Calculated properties

Co2Ga [Pnma] by DFT (r2SCAN) -> volume of the unit cell 143.2 Å³, number of formula units Z 4
S5 Sb4 Te1 [#12] by DFT (r2SCAN) -> unit cell volume 694.9 Å³, number of formula units Z 2
H3 In1 O3 [#9] by r2SCAN+rVV10 -> cell volume (28 atoms) 239.7 Å³
KMnVF6 [P312] by SevenNet-0 (machine-learned potential) -> volume of the unit cell (Z = 1) 153.6 Å³, volume per atom 17.06 Å³
Al1 In1 Na2 S1 Se3 [#1] by PET-OMAD-S (machine-learned potential) -> cell volume (8 atoms) 214.2 Å³
C1 W1 [#194] by DFT (r2SCAN) -> unit cell volume (Z = 2) 42.14 Å³
Cu4 Hg2 S5 Si2 Te3 [#6] by DFT-PBEsol -> cell volume 349.1 Å³, number of formula units Z 1
Al1 La1 O3 [#11] by GAM -> unit cell volume (Z = 2) 145.5 Å³
IrRhPt4Al4 [C2/m] by DFT-PBEsol -> cell volume V (20 atoms) 299.2 Å³
Au1 Rb1 Te1 [#194] by mBEEF -> unit cell volume (Z = 2) 205.0 Å³
Ge1 Pd4 Si2 Sn1 Zr4 [#6] by hybrid DFT (HSE06) -> cell volume 232.0 Å³, number of formula units Z 1
Al2 Ir2 Li2 Nb1 Ta1 [#115] by DFT (r2SCAN) -> unit cell volume (8 atoms) 115.4 Å³, volume per atom 14.42 Å³
P2 S1 Zr2 [#139] by rSCAN -> unit cell volume 304.9 Å³, number of atoms in the cell 10, volume per atom 30.49 Å³
Mo1 S4 Sn1 [#74] by SevenNet-0 (machine-learned potential) -> unit cell volume (24 atoms) 543.4 Å³
Se4 Sn1 Zr1 [#115] by SevenNet-l3i5 (machine-learned potential) -> unit cell volume (6 atoms) 153.2 Å³, volume per atom 25.54 Å³
Ba1 Bi1 Ca1 La1 O6 [#134] by r2SCANh -> unit-cell volume 610.4 Å³, number of atoms in the cell 40
Cr12Sn3Si [Fm-3] by hybrid DFT (HSE06) -> volume of the conventional unit cell 809.9 Å³, number of formula units Z 4, volume per atom 12.65 Å³
Mo1 O4 Sm1 [#15] by r2SCAN+U -> volume of the unit cell (Z = 4) 297.8 Å³
Al7GaC2O8 [Cm] by DFT-PBEsol -> unit cell volume 454.2 Å³, number of formula units Z 2
Mg14FeZn [P-6m2] by DFT (r2SCAN) -> conventional cell volume (16 atoms) 334.2 Å³
laitakarite (Bi$_4$Se$_3$) by CHGNet 0.3.0+D3(BJ) (machine-learned potential) -> cell volume V (hexagonal axes, Z = 3) 629.9 Å³, volume per atom 29.99 Å³
Mn3Al4 [Immm] by DFT (r2SCAN) -> unit cell volume 201.7 Å³, number of atoms in the cell 14
α-MnS [#225] by DFT (r2SCAN) (remark: not the ground state) -> cell volume (8 atoms) 142.7 Å³, volume per atom 17.84 Å³
Co3 Ti4 [#148] by DFT-PBEsol -> unit-cell volume (hexagonal axes, Z = 6) 547.1 Å³
LiMo3O2N2 [P21/m] by DFT (r2SCAN) -> unit-cell volume (16 atoms) 153.9 Å³
BaLaPd2Sb2 [P-3m1] by DFT-PBEsol -> unit cell volume (Z = 1) 161.1 Å³
PdNiSi2 [P4mm] by PET-OMat-S (machine-learned potential) -> unit-cell volume (Z = 1) 52.09 Å³, volume per atom 13.02 Å³
Hf3 N6 Ta1 Zr2 [#156] by DFT-PBEsol -> volume of the conventional unit cell 136.2 Å³, number of atoms in the cell 12
Al1 Rh3 [#187] by MACE-MPA-0 (machine-learned potential) -> volume of the conventional unit cell (4 atoms) 56.20 Å³
Ir8 Si1 [#139] by HSEsol -> unit cell volume (Z = 2) 245.6 Å³
Ir1 La5 Se4 [#87] by DFT (r2SCAN) -> volume of the conventional unit cell (20 atoms) 573.8 Å³
Al1 Be2 Mn1 Nb2 [#63] by DFT (r2SCAN) -> unit-cell volume (24 atoms) 325.4 Å³